crystal & space group & functional & lowest optical phonon at the zone centre (negative if imaginary) [cm⁻¹] \\
\hline
HgZn$_3$S$_2$Se$_2$ & Pmm2 & r2SCAN & 25.54 \\
antiperovskite Er$_3$InN & - & r2SCAN & 97.47 \\